DFT results

MS0 gives tetragonal cobalt silver tin telluride CoAg2SnTe4 [I-42m, no. 121] (remark: not the ground state) a density of states within about 0.2 eV of the Fermi level of 0.167 states/eV per atom, a spin polarisation near the Fermi level of -0.24 % and a largest spin moment on one atom of 2.345 μB.
HSE06 gives the (100) surface of Sn2Si3C2Ge3 [I-4m2] (5.6 Å film) a density of states within about 0.2 eV of the Fermi level of 0.328 states/eV per atom.
r²SCAN predicts that tetragonal intermetallic Ni4FeGa5 [P4/mmm, no. 123] (lattice parameters set to Ru4FeGa5 values) has a density of states within about 0.2 eV of the Fermi level of 0.520 states/eV per atom.
GGA-PBEsol gives orthorhombic intermetallic IrNi5CuAg [Immm, no. 71] a density of states within about 0.2 eV of the Fermi level of 1.501 states/eV per atom, a spin polarisation near the Fermi level of -27.02 % and a largest spin moment on one atom of 0.230 μB.
rVV10 predicts that hexagonal hafnium telluride HfTe2 [P63mc, no. 186] (at p = 6 GPa) has a density of states within about 0.2 eV of the Fermi level of 0.331 states/eV per atom.
HISS predicts that tetragonal Zr2CoPtCu2Sn2 [P-4m2, no. 115] has a density of states within about 0.2 eV of the Fermi level of 0.204 states/eV per atom.
r²SCAN predicts that HfW2S6 [P-31m] has a density of states within about 0.2 eV of the Fermi level of 0.451 states/eV per atom.
GGA-PBEsol gives the (110) surface of BaAg2Sb2 [P4/nmm] (7.2 Å film) a density of states within about 0.2 eV of the Fermi level of 0.532 states/eV per atom.
LDA predicts that trigonal SnCd2SSe2 [P3m1, no. 156] has a density of states within about 0.2 eV of the Fermi level of 0.114 states/eV per atom.
optB88-vdW gives orthorhombic intermetallic W2IrPt [Cmmm, no. 65] a density of states within about 0.2 eV of the Fermi level of 0.645 states/eV per atom.
OFR2 predicts that tetragonal intermetallic AgAl5 [P4/mmm, no. 123] has a density of states within about 0.2 eV of the Fermi level of 0.347 states/eV per atom.
r2SCAN+SOC predicts that hexagonal intermetallic ScCu2Sn3 [P6/mmm, no. 191] has a density of states within about 0.2 eV of the Fermi level of 0.612 states/eV per atom.